We ran r²SCAN+U on usovite-type Fe$_{2}$CuCaBa$_{2}$F$_{14}$ and found that its mean Bader basin volume V$_{Bader}$ of Ba is 23.4 Å^3, its mean Bader basin volume V$_{Bader}$ of Ca is 11.3 Å^3, its mean Bader basin volume V$_{Bader}$ of Cu is 9.1 Å^3, its mean Bader basin volume V$_{Bader}$ of Fe is 7.2 Å^3 and its mean Bader basin volume V$_{Bader}$ of F is 13.7 Å^3.
When the Pd-Pt-Cu compound PdPtCu in I4mm, tetragonal is calculated with r2SCAN, the mean Bader basin volume V$_{Bader}$ of Pd is 14.8 Å^3, the mean Bader basin volume V$_{Bader}$ of Pt is 16.6 Å^3 and the mean Bader basin volume V$_{Bader}$ of Cu is 10.5 Å^3.
When the sodium gadolinium oxide NaGdO$_{2}$ in I4$_{1}$/amd, tetragonal is calculated with r2SCAN, the mean Bader basin volume V$_{Bader}$ of Na is 8.2 Å^3, the mean Bader basin volume V$_{Bader}$ of Gd is 14.9 Å^3 and the mean Bader basin volume V$_{Bader}$ of O is 16.8 Å^3.
We ran r²SCAN+rVV10 on C$_{6}$H$_{8}$ClNO in P2$_{1}$/c, monoclinic and found that its mean Bader basin volume V$_{Bader}$ of C is 10.3 Å^3, its mean Bader basin volume V$_{Bader}$ of H is 4.4 Å^3, its mean Bader basin volume V$_{Bader}$ of O is 17.2 Å^3, its mean Bader basin volume V$_{Bader}$ of N is 12.7 Å^3 and its mean Bader basin volume V$_{Bader}$ of Cl is 34.9 Å^3.
When AlAg$_{2}$AsS$_{4}$ in P1, triclinic is calculated with r2SCAN, the mean Bader basin volume V$_{Bader}$ of Ag is 23.0 Å^3, the mean Bader basin volume V$_{Bader}$ of Al is 5.4 Å^3, the mean Bader basin volume V$_{Bader}$ of As is 19.4 Å^3 and the mean Bader basin volume V$_{Bader}$ of S is 27.6 Å^3.
When the potassium silver copper chloride KAgCu$_{2}$Cl$_{4}$ in I222, orthorhombic is calculated with r²SCAN+rVV10, the mean Bader basin volume V$_{Bader}$ of K is 19.9 Å^3, the mean Bader basin volume V$_{Bader}$ of Ag is 21.1 Å^3, the mean Bader basin volume V$_{Bader}$ of Cu is 16.5 Å^3 and the mean Bader basin volume V$_{Bader}$ of Cl is 27.7 Å^3.
When YNbNi10 in Pmmm is calculated with r2SCAN, the mean Bader basin volume V$_{Bader}$ of Y is 14.0 Å^3, the mean Bader basin volume V$_{Bader}$ of Nb is 14.4 Å^3 and the mean Bader basin volume V$_{Bader}$ of Ni is 12.3 Å^3.
When Tb$_{16}$B$_{4}$Br$_{23}$ in C2/m, monoclinic is calculated with r²SCAN+rVV10, the mean Bader basin volume V$_{Bader}$ of Tb is 17.7 Å^3, the mean Bader basin volume V$_{Bader}$ of B is 23.2 Å^3 and the mean Bader basin volume V$_{Bader}$ of Br is 35.9 Å^3.
We ran r2SCAN on PdNi$_{3}$TiHf$_{2}$As$_{4}$ in Pm, monoclinic and found that its mean Bader basin volume V$_{Bader}$ of Hf is 13.4 Å^3, its mean Bader basin volume V$_{Bader}$ of Ti is 10.3 Å^3, its mean Bader basin volume V$_{Bader}$ of Ni is 13.0 Å^3, its mean Bader basin volume V$_{Bader}$ of Pd is 16.8 Å^3 and its mean Bader basin volume V$_{Bader}$ of As is 20.2 Å^3.
When NbMnRh6 in P4/mmm, No. 123 is calculated with r2SCAN, the mean Bader basin volume V$_{Bader}$ of Nb is 11.7 Å^3, the mean Bader basin volume V$_{Bader}$ of Mn is 10.0 Å^3 and the mean Bader basin volume V$_{Bader}$ of Rh is 15.2 Å^3.
When the nickel germanide Ni$_{7}$Ge in Fm$\bar{3}$m, cubic is calculated with r2SCAN, the mean Bader basin volume V$_{Bader}$ of Ni is 10.6 Å^3 and the mean Bader basin volume V$_{Bader}$ of Ge is 12.2 Å^3.
We ran r2SCAN on Mg2Hf2Ir3 in R-3m and found that its mean Bader basin volume V$_{Bader}$ of Mg is 6.5 Å^3, its mean Bader basin volume V$_{Bader}$ of Hf is 13.4 Å^3 and its mean Bader basin volume V$_{Bader}$ of Ir is 29.3 Å^3.
We ran r2SCAN on VCoRh2 in P4/mmm and found that its mean Bader basin volume V$_{Bader}$ of V is 9.2 Å^3, its mean Bader basin volume V$_{Bader}$ of Co is 11.1 Å^3 and its mean Bader basin volume V$_{Bader}$ of Rh is 15.7 Å^3.
We ran r²SCAN+U on PbV$_{2}$P$_{4}$O$_{14}$ in P$\bar{1}$, triclinic and found that its mean Bader basin volume V$_{Bader}$ of Pb is 22.8 Å^3, its mean Bader basin volume V$_{Bader}$ of V is 7.9 Å^3, its mean Bader basin volume V$_{Bader}$ of P is 2.8 Å^3 and its mean Bader basin volume V$_{Bader}$ of O is 15.1 Å^3.
When the cobalt fluoride CoF$_{3}$ in C2/c, monoclinic is calculated with r²SCAN+U, the mean Bader basin volume V$_{Bader}$ of Co is 7.1 Å^3 and the mean Bader basin volume V$_{Bader}$ of F is 13.6 Å^3.
We ran r2SCAN on the molybdenum phosphide MoP in P$\bar{6}$m2, hexagonal and found that its mean Bader basin volume V$_{Bader}$ of Mo is 13.7 Å^3 and its mean Bader basin volume V$_{Bader}$ of P is 15.2 Å^3.
We ran r²SCAN+rVV10 on C$_{34}$H$_{32}$N$_{2}$S$_{2}$ in P$\bar{1}$, triclinic and found that its mean Bader basin volume V$_{Bader}$ of C is 10.3 Å^3, its mean Bader basin volume V$_{Bader}$ of H is 6.6 Å^3, its mean Bader basin volume V$_{Bader}$ of N is 10.2 Å^3 and its mean Bader basin volume V$_{Bader}$ of S is 25.1 Å^3.
We ran r²SCAN+rVV10 on BiBa$_{6}$S$_{2}$I$_{3}$ in C2/m, monoclinic and found that its mean Bader basin volume V$_{Bader}$ of Ba is 30.5 Å^3, its mean Bader basin volume V$_{Bader}$ of Bi is 57.6 Å^3, its mean Bader basin volume V$_{Bader}$ of S is 38.0 Å^3 and its mean Bader basin volume V$_{Bader}$ of I is 52.2 Å^3.
When the Ni-Rh-Cu compound Ni$_{9}$Rh$_{2}$Cu in P4/mmm, tetragonal is calculated with r2SCAN, the mean Bader basin volume V$_{Bader}$ of Ni is 10.6 Å^3, the mean Bader basin volume V$_{Bader}$ of Rh is 14.4 Å^3 and the mean Bader basin volume V$_{Bader}$ of Cu is 10.7 Å^3.
When ordered Mg$_{0.5}$Zn$_{0.5}$S in Cm, monoclinic is calculated with r2SCAN, the mean Bader basin volume V$_{Bader}$ of Mg is 6.2 Å^3, the mean Bader basin volume V$_{Bader}$ of Zn is 13.4 Å^3 and the mean Bader basin volume V$_{Bader}$ of S is 32.4 Å^3.
When the Ni-Sn compound NiSn$_{4}$ in Ccce, orthorhombic is calculated with r2SCAN, the mean Bader basin volume V$_{Bader}$ of Ni is 15.1 Å^3 and the mean Bader basin volume V$_{Bader}$ of Sn is 24.8 Å^3.
We ran r²SCAN+rVV10 on PtY$_{4}$Te$_{2}$S in P2/m, monoclinic and found that its mean Bader basin volume V$_{Bader}$ of Y is 16.1 Å^3, its mean Bader basin volume V$_{Bader}$ of Pt is 36.0 Å^3, its mean Bader basin volume V$_{Bader}$ of Te is 39.8 Å^3 and its mean Bader basin volume V$_{Bader}$ of S is 29.1 Å^3.
We ran r2SCAN on MoSi2-type Al$_{2}$Fe and found that its mean Bader basin volume V$_{Bader}$ of Fe is 21.4 Å^3 and its mean Bader basin volume V$_{Bader}$ of Al is 8.2 Å^3.
When AuSi$_{2}$As$_{4}$ in I$\bar{4}$2m, tetragonal is calculated with r2SCAN, the mean Bader basin volume V$_{Bader}$ of Au is 26.7 Å^3, the mean Bader basin volume V$_{Bader}$ of Si is 13.3 Å^3 and the mean Bader basin volume V$_{Bader}$ of As is 24.8 Å^3.